crystal & space group & case & method & remark & lowest optical phonon at the zone centre (negative if imaginary) [cm⁻¹] \\
\hline
Mg$_6$La$_4$CuAg & Fmm2 & - & r²SCAN & - & 18.35 \\
Zr$_3$NbMg$_2$C$_2$ & P3m1 & - & GGA-PBEsol & - & 34.13 \\
CuZnSn2O6 & R3 & - & GGA-PBEsol & - & 117.5 \\
SrMg$_2$SbBi & P3m1 & - & GGA-PBEsol & - & 63.88 \\
MoVTe$_4$ & P$\bar{6}$m2 & -4.5% [1$\bar{1}$00] uniaxial strain, lateral dimensions fixed & r2SCAN+rVV10 & - & 24.20 \\
VAg$_2$ & Cmcm & - & MACE-MPA-0 (machine-learned potential) & not the ground state & 72.49 \\
MgZn$_4$Se$_2$Te$_3$ & R3m & - & GGA-PBEsol & - & 26.11 \\
KCuO & I4/mmm & - & MACE-MPA-0 (machine-learned potential) & - & 58.66 \\